* Sr2Ir4Sn3Sb (space group #115): r²SCAN abs. cross section per particle volume (small sphere in water, 400–700 nm) 24 μm²/μm³, abs. cross section per particle volume (small sphere in water, 700–1350 nm) 4.8 μm²/μm³
* CsGeH3 (space group Pnma): r²SCAN nearest-neighbour bond length d(Ge–H) 1.60 Å, nearest-neighbour bond length d(Cs–H) 3.12 Å